Compound; Symmetry; System; Functional; Remark; Result
AgBiSn; F4̄3m, no. 216; Mg atom occupying an Ag lattice site, 1 in 8; GGA-PBEsol; -; substitutional energy -0.29 eV
monoclinic copper germanium sulphide; -; vacant Ge site, in the growth that favours it most; r²SCAN with HSE06 band edges; -; "formation energy in the -1 charge state with the Fermi level at the valence band maximum 3.88 eV; formation energy in the -2 charge state with the Fermi level at the valence band maximum 4.25 eV; formation energy in the -3 charge state with the Fermi level at the valence band maximum 5.21 eV; formation energy in the -4 charge state with the Fermi level at the valence band maximum 7.08 eV"
CoS₂Ti₆; P6̄2m, no. 189; -; r²SCAN; -; "stiffness coefficient c11 276 GPa; stiffness coefficient c12 102 GPa; stiffness coefficient c13 101 GPa; stiffness coefficient c33 259 GPa; stiffness coefficient c44 99.5 GPa"
Mo₄Ta₃; I4/mmm, no. 139; -; GGA-PBEsol; -; "density of states within about 0.2 eV of the Fermi energy 0.511 states/eV per atom; polycrystalline shear modulus in the Voigt-Reuss-Hill approximation 104.1 GPa; Hill-averaged Young's modulus 275.3 GPa; second-order elastic constant C11 447.4 GPa; second-order elastic constant C12 158.1 GPa; second-order elastic constant C13 167.2 GPa"
Cu₄HfNi; F4̄3m, no. 216; -; r²SCAN; -; "real part of the dielectric function at 633 nm -2.5; imaginary part of the dielectric function at 633 nm 35"
bismuth tetrathiophosphate; Ibca, no. 73; -; r²SCAN+rVV10; -; computed band gap Eg 1.78 eV
Ba₂MgO₆Sb; R3̄m, no. 166; -; HSE06; -; computed single-spin-channel band gap 5.47 eV
BaCdFP; P4/nmm, no. 129; at 300 K; r²SCAN; -; "50% thermal conductivity accumulation frequency 49 cm⁻¹; 90% thermal conductivity accumulation frequency 103 cm⁻¹"
(21̄1̄1)-oriented Bi₂CaO₆ surface; P3̄1m, no. 162; -; r²SCAN; -; surface energy γ 0.85 J/m2
cubic HgF₂ (111)/cubic Si (111) stack; -; -; r²SCAN+rVV10 with HSE06 band edges; -; "valence band step from Si to HgF₂ -1.54 eV; conduction band step from Si to HgF₂ -0.175 eV"
AgCdGaTe3; Cm; -; r²SCAN; -; "1D RMS atomic displacement (Ga, 0 K) 4.8 pm; 1D RMS atomic displacement (Ga, 300 K) 13.2 pm; 1D RMS atomic displacement (Ag, 0 K) 5.4 pm; 1D RMS atomic displacement (Ag, 300 K) 18.3 pm; 1D RMS atomic displacement (Cd, 0 K) 5.0 pm; 1D RMS atomic displacement (Cd, 300 K) 16.3 pm"
Al₃ScZr₁₂; P4/mmm, no. 123; -; r²SCAN; -; "width of the hyperbolic frequency range 0.00 eV; mean imaginary dielectric constant ε₂ due to interband transitions at wavelengths of 800 to 2500 nm 54"
SrAl2Sb2; R-3m; at 600 K; r²SCAN+rVV10; -; "median heat-carrier MFP 19 nm; median vg (heat carriers) 2.2 km s⁻¹; median lifetime of the phonons responsible for heat conduction 8.0 ps"
AgNb2Se4; P3m1; -; r²SCAN+rVV10; -; "interband imaginary permittivity ε″ at 3 eV 9.9; interband imaginary permittivity ε″ at 5 eV 13"
FeLa₂MgO₆; C2/m, no. 12; -; HSE06; -; "max abs(m) in Fe atomic spheres 3.29 μ_B; max abs(m) in O atomic spheres 0.12 μ_B"
Ta5Nb2Pt; C2/m; -; r²SCAN; -; "volume-specific absorption cross-section σ_abs/V of a small sphere in H₂O (400–700 nm) 14 μm²/μm³; volume-specific absorption cross-section σ_abs/V of a small sphere in H₂O (700–1350 nm) 3.4 μm²/μm³"
C₅Hf₄Nb; R3̄m, no. 166; -; r²SCAN; -; "shear modulus μ 204 GPa; elastic modulus (E) 484 GPa"
Sr2RhIrO6; C2/m; -; r²SCAN; -; "TC 89 K; magnetic ordering temperature in the mean-field approximation 213 K; paramagnetic Curie temperature θp 184 K; total magnon bandwidth W_mag 320 meV"
Bi₂O₆S; C2/c, no. 15; -; r²SCAN; -; "mean on-site interatomic force constant (IFC) for Bi 159 N/m; mean on-site interatomic force constant (IFC) for S 1181 N/m; mean on-site interatomic force constant (IFC) for O 271 N/m"
C₂TiV₂; Immm, no. 71; -; r²SCAN; -; mean atomic volume 11.1 Å³ per atom
B₂PSb; R3m, no. 160; +4.5% biaxial strain in the (11-20) plane, other dimensions held; PBEsol+D3; doubtful: the gap is so narrow that the bands may be crossed or inverted; computed band gap Eg 0.08 eV
cubic TaC (100)/cubic TiRu (110) interface, lattice match 2; -; -; r²SCAN+rVV10; -; "interface separation energy 3.51 J/m2; shortest film–substrate distance 2.24 angstrom; work function of TaC minus that of TiRu -1.04 eV"
La₂S₆ScV; P2₁/c, no. 14; -; r²SCAN; -; "r.m.s. amplitude of vibration of vanadium parallel to the a axis at 298 K 0.084 angstrom; root mean square displacement (RMSD) of V along the crystallographic b axis at 298 K 0.085 angstrom; rms displacement of V along c at 298 K 0.080 angstrom; r.m.s. amplitude of vibration of sulfur parallel to the a axis at 298 K 0.097 angstrom; root mean square displacement (RMSD) of S along the crystallographic b axis at 298 K 0.092 angstrom; rms displacement of S along c at 298 K 0.094 angstrom"
Mg₅O₆Zn; C2/m, no. 12; vacant O site, site 8j at 0.25 0.17 0.25; r²SCAN with HSE06 band edges; further charges may be stable; emission FWHM at room temperature for electron capture in charge state +2 0.71 eV